Calculated properties

* kalsilite (AlKSiO4) (space group P6_3, no. 173): r2SCAN (remark: signs depend on the cell's orientation) electronic contribution to the Pockels coefficient r33 -0.25 pm/V, electronic contribution to the Pockels coefficient r41 0.00 pm/V, electronic contribution to the Pockels coefficient r13 0.15 pm/V, electronic contribution to the Pockels coefficient r51 0.15 pm/V
* a-GeSbTe (atomic ratio Ge:Sb:Te = 35:34:31): r2SCAN with HSE06's shift (remark: a learned potential made the glass; this method failed a lab check: Tauc gap, between like materials) theoretical optical band gap Eg from the Tauc plot 0.274 eV
* NiIrAs (space group P4/nmm): r2SCAN atomic volume 13 A^3/atom
* HfMgN2 (space group I4_1/amd, no. 141): r2SCAN with spin–orbit coupling intrinsic conductivity per unit relaxation time (σ/τ) at T = 600 K 7.8e-05 ×10¹⁸ per Ω m s, intrinsic conductivity per unit relaxation time (σ/τ) at T = 900 K 0.0059 ×10¹⁸ per Ω m s
* ScNbCo2Bi2 (space group Pmn21), (001) surface, ending in Co over ScBi, from the bulk band edges: r2SCAN CBM depth below vacuum 3.2 eV
* Pb2NbTiAs2 (space group P4mm, no. 99): HSE06 wavenumber of the lowest-lying optical phonon at the Brillouin zone centre (negative if imaginary) -38.79 cm-1
* olivine-type calcium thiosilicate, T = 300 K: r2SCAN force from third-order IFCs as % of that from second-order IFCs at classical thermal displacements 18, percentage contribution of four-phonon processes to the scattering of heat-carrying phonons 7, percentage of lattice thermal conductivity from wave-like tunnelling 8
* TiHfSiGe (space group P2_1/m, no. 11), under biaxial strain of +2.4% in the (001) plane: CHGNet 0.3.0 (machine-learned potential) energy difference ΔE with respect to the unstrained lattice 6.573 meV/atom, half-trace of the in-plane stress tensor (compression negative) 2.537 GPa
* LaFe4Sb12 (space group Im-3): r2SCAN highest pure quadrupole resonance frequency of antimony 68.5 MHz
* Ni4YSb2 (space group P4_2/mnm, no. 136): r2SCAN density of states at the Fermi energy including spin-orbit interaction 0.65 per eV per atom
* PaScTl2Se4 (space group P2/m, no. 10): r2SCAN+rVV10 atomic volume 27 A^3/atom
* Al7GaO12(10-11) surface (space group R-3, no. 148), 4 O termination above 4 Al, from the bulk band edges: r2SCAN CBM depth below vacuum 0.9 eV
* tellurium tetraiodide (TeI4) (space group I4_1/amd, no. 141): r2SCANh theoretical smallest direct band-gap energy Eg,dir 2.57 eV
* NiYCa (space group Cmcm, no. 63): r2SCAN work of adhesion Wad on Ru(0001) (r2SCAN) 2.00 J/m2, r²SCAN-calculated excess energy per unit area of the interface with Ru(0001) 1.26 J/m2, ratio of work of adhesion to work of cohesion for the interface with Ru(0001) (DFT-r2SCAN) 0.355
* Pt5In2S6 (space group P21/c): r2SCAN mn* at 8° to the bc-plane normal 0.47 m₀, effective electron mass at 8° to the c direction 0.72 m₀, electron mass parallel to the b-axis 2.1 m₀
* Ba3Si2B6O16 (space group P-1, no. 2), T = 600 K: r2SCAN single-grain lattice thermal conductivity κl (a axis, 100 nm grain) 2.4 W/(m K), b-axis lattice thermal conductivity of a single 100 nm grain 1.1 W/(m K), κL ∥ c (within one 100 nm grain) 2.4 W/(m K)